Calculated properties

ZnSr2As2 (Cmc21)
functional: r2SCAN and r2SCAN+rVV10
electronic permittivity: 9.06
ionic permittivity: 7.34
refractive index: 3.01
birefringence: 0.068
reflectance below the gap: 0.251
electronic polarisability: 23.3 Å³ per formula unit

kiddcreekite (WSnCu6S8)
functional: hybrid DFT (HSE06)
electronic permittivity: 6.14
refractive index: 2.48
birefringence: 0.000
reflectance below the gap: 0.181
electronic polarisability: 47.6 Å³ per formula unit

AgFe(SO4)2 (C2/m)
functional: r2SCAN+U and HSE06
electronic permittivity: 3.13
ionic permittivity: 6.88
refractive index: 1.77
birefringence: 0.050
reflectance below the gap: 0.077
electronic polarisability: 15.2 Å³ per formula unit

PbFe3(P2O7)2 (P21/c)
functional: hybrid DFT (HSE06)
electronic permittivity: 3.12
refractive index: 1.77
birefringence: 0.031
reflectance below the gap: 0.077
electronic polarisability: 26.0 Å³ per formula unit

Ag3SF (R3)
functional: DFT (r2SCAN)
electronic permittivity: 6.49
ionic permittivity: 5.63
refractive index: 2.55
birefringence: 0.017
reflectance below the gap: 0.190
electronic polarisability: 14.9 Å³ per formula unit

Ag2PdSnF8 (P-1)
functional: hybrid DFT (HSE06)
electronic permittivity: 2.58
refractive index: 1.61
birefringence: 0.177
reflectance below the gap: 0.054
electronic polarisability: 15.0 Å³ per formula unit

Cd2P2O7 (P-1)
functional: hybrid DFT (HSE06)
electronic permittivity: 2.96
refractive index: 1.72
birefringence: 0.024
reflectance below the gap: 0.070
electronic polarisability: 12.6 Å³ per formula unit

BiMg3Sb (P-1)
functional: hybrid DFT (HSE06)
electronic permittivity: 9.49
refractive index: 3.08
birefringence: 0.014
reflectance below the gap: 0.260
electronic polarisability: 26.6 Å³ per formula unit

W2DyLiO8 (P2/c)
functional: hybrid DFT (HSE06)
electronic permittivity: 3.86
refractive index: 1.97
birefringence: 0.068
reflectance below the gap: 0.106
electronic polarisability: 16.9 Å³ per formula unit

Ba3BPS7 (Pnma)
functional: r2SCAN and r2SCAN+rVV10
electronic permittivity: 4.57
ionic permittivity: 6.70
refractive index: 2.14
birefringence: 0.117
reflectance below the gap: 0.131
electronic polarisability: 39.8 Å³ per formula unit

ZnBaOTe (P63mc)
functional: r2SCAN and r2SCAN+rVV10
electronic permittivity: 5.72
ionic permittivity: 6.09
refractive index: 2.39
birefringence: 0.400
reflectance below the gap: 0.168
electronic polarisability: 14.8 Å³ per formula unit

Y4C3 (I-43d)
functional: hybrid DFT (HSE06)
electronic permittivity: 12.3
refractive index: 3.51
birefringence: 0.000
reflectance below the gap: 0.310
electronic polarisability: 23.1 Å³ per formula unit

LaCu2InO4 (P-3m1)
functional: DFT (r2SCAN)
electronic permittivity: 5.07
ionic permittivity: 5.87
refractive index: 2.25
birefringence: 0.176
reflectance below the gap: 0.148
electronic polarisability: 17.6 Å³ per formula unit

SrLi2K2F7 (C2/m)
functional: r2SCAN shifted to the HSE06 gap
electronic permittivity: 9.73
birefringence at long wavelengths: 2.986
birefringence at 589 nm: 0.068
onset of direct absorption at 1 per μm: 0.60 eV
calculated onset above band gap: 0.00 eV

Ba4TeSe2S (Imma)
functional: hybrid DFT (HSE06)
electronic permittivity: 4.76
refractive index: 2.18
birefringence: 0.005
reflectance below the gap: 0.138
electronic polarisability: 39.3 Å³ per formula unit

TiCr3Mg2S8 (R-3m)
functional: hybrid DFT (HSE06)
electronic permittivity: 6.63
refractive index: 2.57
birefringence: 0.009
reflectance below the gap: 0.194
electronic polarisability: 41.8 Å³ per formula unit

ZnRe2O8 (P-3m1)
functional: hybrid DFT (HSE06)
electronic permittivity: 2.92
refractive index: 1.71
birefringence: 0.049
reflectance below the gap: 0.068
electronic polarisability: 15.8 Å³ per formula unit

BeHgS2 (Pna21)
functional: hybrid DFT (HSE06)
electronic permittivity: 6.18
refractive index: 2.49
birefringence: 0.102
reflectance below the gap: 0.182
electronic polarisability: 11.6 Å³ per formula unit

CsCdAuS2 (Cmme)
functional: hybrid DFT (HSE06)
electronic permittivity: 4.69
refractive index: 2.17
birefringence: 0.233
reflectance below the gap: 0.136
electronic polarisability: 18.2 Å³ per formula unit

hexagonal CdLiBO3
functional: hybrid DFT (HSE06)
electronic permittivity: 3.01
refractive index: 1.74
birefringence: 0.066
reflectance below the gap: 0.072
electronic polarisability: 6.22 Å³ per formula unit

Nb2MgO4 (Pbcm)
functional: hybrid DFT (HSE06)
electronic permittivity: 7.87
refractive index: 2.81
birefringence: 1.328
reflectance below the gap: 0.225
electronic polarisability: 13.2 Å³ per formula unit

Mn3FeP4O16 (Pm)
functional: r2SCAN+U and HSE06
electronic permittivity: 3.56
ionic permittivity: 5.66
refractive index: 1.89
birefringence: 0.131
reflectance below the gap: 0.094
electronic polarisability: 30.3 Å³ per formula unit

GaGeAsS (P3m1)
functional: hybrid DFT (HSE06)
electronic permittivity: 8.05
refractive index: 2.84
birefringence: 0.519
reflectance below the gap: 0.229
electronic polarisability: 15.5 Å³ per formula unit

Rb2PdTe2 (Immm)
functional: r2SCAN and r2SCAN+rVV10
electronic permittivity: 6.65
ionic permittivity: 2.72
refractive index: 2.58
birefringence: 1.253
reflectance below the gap: 0.194
electronic polarisability: 26.9 Å³ per formula unit